DFT results

RuBe2 [P63/mmc, No. 194] by r2SCAN → average volume per atom 9.5 Å3/atom
orthorhombic CaZrO3 [Pnma], Hf substituting for Ca, 1 in 8 by PBEsol → substitution energy E_sub 3.19 eV